Compound; Space group; Theory; Result
Sr3Bi2V3O14; P-1, triclinic; r2SCAN; "rigidity modulus 27 GPa; Young's modulus E 71 GPa"
BiCu3Co4O12; Im-3, cubic; r²SCAN+U; "rigidity modulus 131 GPa; Young's modulus E 332 GPa; Poisson's ratio 0.27; crystal density 7.56 g/cm^3; bulk modulus (K) 243 GPa; elastic anisotropy (universal index) 0.12"
PbZn2SiN4; Pmn21, orthorhombic; r2SCAN; "rigidity modulus 84 GPa; Young's modulus E 214 GPa"
BiSbTe3; P2/m, monoclinic; r²SCAN+rVV10; "rigidity modulus 18.8 GPa; Young's modulus E 46.6 GPa; Poisson's ratio 0.24; crystal density 6.97 g/cm^3; bulk modulus (K) 27.3 GPa; elastic anisotropy (universal index) 1.7"
Yb(SeO3)F; P21/c, monoclinic; r2SCAN; "rigidity modulus 48.1 GPa; Young's modulus E 118 GPa; Poisson's ratio 0.22; crystal density 6.74 g/cm^3; bulk modulus (K) 66.6 GPa; elastic anisotropy (universal index) 0.64"
Ag2ScAlTe4; I-4, tetragonal; r²SCAN+rVV10; "rigidity modulus 10.0 GPa; Young's modulus E 28.0 GPa; Poisson's ratio 0.40; crystal density 5.20 g/cm^3; bulk modulus (K) 46.8 GPa; elastic anisotropy (universal index) 0.61"
Sc3ZnAl2; P4/mmm; r2SCAN; "rigidity modulus 50.1 GPa; Young's modulus E 125 GPa; Poisson's ratio 0.25; crystal density 3.71 g/cm^3; bulk modulus (K) 82.5 GPa; elastic anisotropy (universal index) 3.5"
TiO(OH); Pnma, orthorhombic; r²SCAN+U; "rigidity modulus 53 GPa; Young's modulus E 137 GPa"
CoNi3; P63/mmc, hexagonal; r2SCAN; rigidity modulus 80 GPa
Cu2Sc2O5; P21/m, monoclinic; r²SCAN+U; "rigidity modulus 59 GPa; Young's modulus E 156 GPa"
BaCu2Ge; Pmmn, orthorhombic; r2SCAN; "rigidity modulus 23 GPa; Young's modulus E 61 GPa"
CuInMo2O8; C2/c, monoclinic; r2SCAN; "rigidity modulus 47.9 GPa; Young's modulus E 128 GPa; Poisson's ratio 0.34; crystal density 6.04 g/cm^3; bulk modulus (K) 129 GPa; elastic anisotropy (universal index) 0.84"
YbPSe3; R-3, rhombohedral; r²SCAN+rVV10; "rigidity modulus 16 GPa; Young's modulus E 40 GPa"
Mg2RhIn; P63/mmc; r2SCAN; "rigidity modulus 25.4 GPa; Young's modulus E 69.2 GPa; Poisson's ratio 0.36; crystal density 5.75 g/cm^3; bulk modulus (K) 81.8 GPa; elastic anisotropy (universal index) 0.93"
Hf4GeC2P; P-6m2, hexagonal; r2SCAN; "rigidity modulus 121 GPa; Young's modulus E 295 GPa; Poisson's ratio 0.22; crystal density 11.3 g/cm^3; bulk modulus (K) 176 GPa; elastic anisotropy (universal index) 0.04"
W4Al11; P-1, triclinic; r2SCAN; "rigidity modulus 81.6 GPa; Young's modulus E 205 GPa; Poisson's ratio 0.26; crystal density 7.26 g/cm^3; bulk modulus (K) 140 GPa; elastic anisotropy (universal index) 1.1"
NiPt3; R-3m, rhombohedral; r2SCAN; "rigidity modulus 83.1 GPa; Young's modulus E 224 GPa; Poisson's ratio 0.35; crystal density 18.5 g/cm^3; bulk modulus (K) 243 GPa; elastic anisotropy (universal index) 0.87"
MnTi(PO4)2; R3; r²SCAN+U; "rigidity modulus 54.6 GPa; Young's modulus E 142 GPa; Poisson's ratio 0.30; crystal density 3.25 g/cm^3; bulk modulus (K) 120 GPa; elastic anisotropy (universal index) 0.06"
BaMg2Ir2; I4/mmm; r2SCAN; "rigidity modulus 35.4 GPa; Young's modulus E 91.8 GPa; Poisson's ratio 0.30; crystal density 8.56 g/cm^3; bulk modulus (K) 74.2 GPa; elastic anisotropy (universal index) 0.18"
Ca2PdAuAs2; P-6m2, hexagonal; r2SCAN; "rigidity modulus 30.9 GPa; Young's modulus E 81.0 GPa; Poisson's ratio 0.31; crystal density 6.72 g/cm^3; bulk modulus (K) 64.8 GPa; elastic anisotropy (universal index) 0.74"
beta″-MgAl3; -; r2SCAN; "rigidity modulus 43 GPa; Young's modulus E 109 GPa"
Fe3Si4O12; P1, triclinic; r²SCAN+U+rVV10; "rigidity modulus 33.2 GPa; Young's modulus E 87.4 GPa"
CoIr2Ge4; C2/m, monoclinic; r2SCAN; "rigidity modulus 52.5 GPa; Young's modulus E 140 GPa; Poisson's ratio 0.33; crystal density 10.7 g/cm^3; bulk modulus (K) 135 GPa; elastic anisotropy (universal index) 2.8"
Ba(C2H2O4)(C2O4)·2H2O; C2/c; r²SCAN+rVV10; "rigidity modulus 18.6 GPa; Young's modulus E 47.2 GPa; Poisson's ratio 0.27; crystal density 2.79 g/cm^3; bulk modulus (K) 33.2 GPa; elastic anisotropy (universal index) 0.72"